Simulation summary

Crystal & Symmetry & Theory & Result \\
\hline
As2NbP2Ta3 & Cm & PET-MAD-S 1.6 (machine-learned potential) & volume of the unit cell 265.1 Å³; number of formula units Z 2; volume per atom 16.57 Å³ \\
CuInSbSe4 & Imma & r2SCAN & volume of the unit cell (Z = 4) 690.0 Å³ \\
ordered In0.5Al0.5P & P4_12_12 & r2SCAN+rVV10 & volume of the unit cell 381.8 Å³; number of atoms in the cell 16 \\
Cu3Nb5Sc & P4/nmm & r2SCAN & volume of the unit cell (18 atoms) 293.8 Å³; volume per atom 16.32 Å³ \\